Calculated properties

With r²SCAN, we obtain for a rubidium dopant on a potassium site in Ag<sub>2</sub>K<sub>2</sub>GeSe<sub>4</sub> (space group Fddd, no. 70) (1 in 8) (remark: doubtful) a lattice parameter c of 22.03 Å.
With r2SCAN+rVV10, we obtain for C18H24K2O8S2 (space group P-1) a Bader volume averaged over K sites of 19.4 Å^3, a Bader volume averaged over H sites of 5.9 Å^3, a Bader volume averaged over C sites of 9.9 Å^3, a Bader volume averaged over O sites of 18.2 Å^3 and a Bader volume averaged over S sites of 5.1 Å^3.
With r2SCAN + spin-orbit coupling, we obtain for AlCuLa2S5 (space group Cmc21) an undoped Seebeck coefficient at 900 K of -280 uV/K.
Calculations on Ca2CrO6V (space group P21/c) with r2SCAN+U yield a Cr quadrupolar coupling constant CQ (absolute value) of 1.05 MHz, a highest nuclear quadrupole resonance frequency of chromium of 0.532 MHz, a vanadium electric field gradient (Vzz) of -0.71 ×10²¹ V/m², a ηQ(V) of 0.31, a V quadrupolar coupling constant CQ (absolute value) of 0.889 MHz and a highest nuclear quadrupole resonance frequency of vanadium of 0.189 MHz.
With HSE06+D3(BJ), we obtain for a sheet of W2S3Te (space group C2/m) (1 layer) a theoretical min. direct gap of 2.092 eV.
With HISS+SOC, we obtain for Ba2Rh (space group P-3m1) (remark: without LO-TO splitting) a highest phonon wavenumber at q = 0 (without LO–TO splitting) of 105 cm-1.
Calculations on Br12RaSn5 (space group C2/m) with r2SCAN+rVV10 yield an energy above the hull (EAH) of 79 meV/atom, a cohesion energy of 3.08 eV per atom, a theoretical density of 4.66 g/cm3 and a ΔEf with SOC of -1.022 eV per atom.
Calculations on Au7Cu (space group Cmmm) with PET-MAD-S 1.6 (machine-learned potential) (remark: doubtful: it relaxed to a cell whose proportions differ from the given one's by over 8%) yield a VRH shear modulus G of 19.40 GPa, a polycrystalline Young's modulus (Hill) of 55.23 GPa, a ν (Hill average) of 0.424, a longitudinal sound velocity vl (polycrystalline) of 2.889 km s⁻¹, an aggregate shear-wave velocity VS of 1.052 km s⁻¹ and an elastic Debye temperature θD of 138.1 K.
With r2SCAN+rVV10, we obtain for Ce2Cs3Se6Y (space group C2/m) a magnetic moment per atom of 0.00 μB/atom.
With HSE06, we obtain for C13H19ClGeN2 (space group P-1) a theoretical band-gap energy of 2.86 eV.
With HSE06, we obtain for CHf2N2Nb2 (space group Imm2) a ΔEf of -1.14 eV per atom.
With r2SCAN shifted to the HSE06 gap + spin-orbit coupling, we obtain for AsBiCaCdSr (space group Cmc21) a refractive index n along [100] at λ = 589 nm of 3.98, a nb(589 nm) of 4.18 and an index of refraction for c-polarized light (589 nm) of 3.95.
Calculations on La2NiO4 (space group I4/mmm) with HSE06 yield an ion-clamped dielectric constant of 4.67, a refractive index (RI) of 2.16, a linear birefringence of 0.100, an electronic zero-frequency reflectivity R(0) of 0.135 and an αel of 12.4 Å³ per formula unit.
With r2SCAN + spin-orbit coupling, we obtain for AlH5 (space group P2/m) a spin splitting of the valence band of 0.00 meV, a spin-splitting parameter α of the valence band of 0.00 eV Å, a conduction-band spin splitting Δc of 0.00 meV and a conduction-band spin-splitting coefficient α of 0.00 eV Å.
Calculations on InRu2Zr (space group Fm-3m) with r²SCAN yield a real part of the dielectric function at 633 nm of 5.7 and an absorptive part ε2 of the complex permittivity for 633 nm light of 27.
Calculations on Aurivillius-phase Bi2Nb2O9Sr (space group Cmc21) with r2SCAN+rVV10 yield a theoretical density of 7.29 g/cm3, a ΔE vs. competing phases of -23 meV/atom and a cohesion energy of 5.86 eV per atom. Measurements on Bi2Nb2O9Sr (Cmc21) find a density of 7.293 g/cm³ (orthorhombic Aurivillius, ceramic, X-ray density, XRD Rietveld refinement).
With r2SCAN shifted to the HSE06 gap + spin-orbit coupling, we obtain for Br3ClPb2 (space group C2/m) a long-wavelength limit of the optical refractive index n∞ of 2.22, an ion-clamped dielectric constant of 4.92, a RI at 589 nm of 2.35, an optical birefringence (λ → ∞) of 0.078, a birefringence at 589 nm of 0.096 and a constringence of 12.
Calculations on O8Ra3Ta2 (space group R-3m) with r²SCAN yield an Eg (r2SCAN, no SOC) of 4.89 eV.
With r2SCAN shifted to the HSE06 gap, we obtain for As2CaK3O8 (space group C2/m) a theoretical onset–gap separation (E_onset − E_gap) of 0.15 eV, an E_onset (direct absorption, α = 10/μm) of 2.95 eV, an α_dir(589 nm) of 0.00 per μm and a limiting efficiency of a 0.5-micrometre-thick solar cell based on the direct absorption spectrum of 5.7 %.
Calculations on amorphous niobium hafnium lanthanum yttrium oxide (Nb0.31Hf0.3La0.26Y0.13O1.96) with r2SCAN+rVV10 (remark: a learned potential made the glass) yield a density (d) of 6.574 g/cm3, an E-modulus of 98.951 GPa, a mean cation coordination number of 6.546, an average bond length d_avg of 2.223 Å and a per-atom formation energy of -3.503 eV per atom.
With r2SCAN+rVV10, we obtain for AsS3Sr (space group P1) a G of 7.2 GPa, an E-modulus of 19.7 GPa, a ν of 0.37, a theoretical density of 3.12 g/cm3, a modulus of hydrostatic compression of 22.9 GPa and an A^U of 6.5.
Calculations on Hf2TaSe3Te3 (space group P3m1) (-4.5% biaxial strain in the (0001) plane, other dimensions held) with rVV10 yield a wavenumber of the lowest-lying optical phonon at the Brillouin zone centre (negative if imaginary) of 22.07 cm-1.
With r²SCAN, we obtain for Ge3InPd4Y2 (space group P-4m2) an Y 4d projected DOS at the Fermi level (states/eV per Y atom) of 0.73, a Pd 4d projected DOS at the Fermi level (states/eV per Pd atom) of 0.31, an In 5s projected DOS at the Fermi level (states/eV per In atom) of 0.048, an In 5p projected DOS at the Fermi level (states/eV per In atom) of 0.31, a Ge 4s projected DOS at the Fermi level (states/eV per Ge atom) of 0.039 and a Ge 4p projected DOS at the Fermi level (states/eV per Ge atom) of 0.46.
Calculations on In3Pd2Y (space group Immm) with r²SCAN yield an Y 4d projected DOS at the Fermi level (states/eV per Y atom) of 0.74, a Pd 4d projected DOS at the Fermi level (states/eV per Pd atom) of 0.19, an In 5s projected DOS at the Fermi level (states/eV per In atom) of 0.064 and an In 5p projected DOS at the Fermi level (states/eV per In atom) of 0.45.